First-principles data

Formula; Symmetry; Theory; Remark; Result
triclinic Ni₂RhPt₈; P1̄, triclinic; r2SCAN; -; total magnetic moment per formula unit 5.46 μB
MgRu4Sn3; R3; r2SCAN; -; net moment 0.00 μB/formula unit
Ag3Zr2O6; P63/mcm; r2SCAN; -; net moment 0.00 μB/formula unit
tetragonal CaHg₂CdF₆; P4/nmm, tetragonal; PBEsol; -; net magnetic moment 0.00 μB per formula unit
monoclinic NaCuNiF₆; Pc, monoclinic; r²SCAN+U; -; magnetic moment 0.00 μB per formula unit
orthorhombic Ge₃TeSe₂; Pnma, orthorhombic; r²SCAN+rVV10; -; magnetic moment per formula unit 0.00 μB
tetragonal CoCu₂Al₃; P4/mmm, tetragonal; PBE; -; magnetic moment 0.47 μB/formula unit
KAgV2O6; C2/c; r2SCAN; -; net moment 0.00 μB/formula unit
tetragonal BaAg₈; I4/m, tetragonal; r2SCAN; -; magnetic moment 0.00 μB/formula unit
tetragonal Ba₅Gd₈Zn₄O₂₁; I4/m, tetragonal; r2SCAN; -; magnetic moment 0.00 μB/formula unit
L12 UAl₃; -; PBEsol; not the ground state; total magnetic moment per formula unit 2.24 μB
rhombohedral SrSn₃; R3̄m, rhombohedral; r2SCAN; -; magnetic moment 0.00 μB/formula unit
monoclinic Y₄Ni₁₁In₂₀; C2/m, monoclinic; r2SCAN; -; total spin moment 0.00 μB/formula unit
trigonal FePtNi; P3m1, trigonal; PBE; another spin order may be lower; magnetic moment 3.73 μB/formula unit
monoclinic LaYO₂(O₂); P2₁/m, monoclinic; r²SCAN0; -; magnetic moment per formula unit 0.00 μB
Ti3Fe4P4; Immm; r2SCAN; -; net moment per formula unit 0.00 μB
rhombohedral TiBiFe₂O₆; R3, rhombohedral; revTPSS; -; total spin moment 0.00 μB per formula unit
monoclinic Ba₂CuO₃Br; C2/m, monoclinic; r²SCAN+rVV10; -; magnetic moment per formula unit 0.49 μB
hexagonal Rb₂HgZnP₂; P6̄m2, hexagonal; r²SCAN+rVV10; -; total magnetic moment 0.00 μB/formula unit
monoclinic Cr₈MnNi₃; C2/m, monoclinic; r2SCAN; -; magnetic moment per formula unit 4.94 μB
kagome-staircase Co₃V₂O₈; -; r2SCAN; -; net moment per formula unit 0.00 μB
tetragonal ZrTi₂Si; I4₁/amd, tetragonal; r2SCAN; -; total spin moment 0.00 μB per formula unit
orthorhombic RbClO₄; -; r2SCAN; -; magnetic moment per formula unit 0.00 μB
monoclinic RbPuO₄; P2₁/c, monoclinic; r2SCAN; -; magnetic moment per formula unit 0.00 μB
orthorhombic NiGaBO₄; Cmcm, orthorhombic; r²SCAN+U; -; total magnetic moment 0.00 μB/formula unit
tetragonal TmNi₂B₂C; I4/mmm, tetragonal; r²SCAN+D3; 4f moments left out; magnetic moment 0.00 μB/formula unit
rhombohedral SrMo₆S₈; R3̄, rhombohedral; r2SCAN; -; magnetic moment 1.77 μB per formula unit
triclinic LaPuN₃; P1̄, triclinic; r2SCAN; -; total magnetic moment 2.0 μB per formula unit
monoclinic BiMnF₈; C2/m, monoclinic; r²SCAN+U; -; total magnetic moment 0.00 μB per formula unit
tetragonal Mo₂Al₂GeSi; P4mm, tetragonal; r2SCAN; -; magnetic moment 0.00 μB/formula unit
trigonal SrCoGaO₆; P3̄1c, trigonal; r2SCAN; "doubtful: two programs disagree under PBEsol; another spin order may be lower"; net moment 4.00 μB/formula unit
B₂O₃-I; P3₁21, trigonal; PBE; -; magnetic moment 0.00 μB per formula unit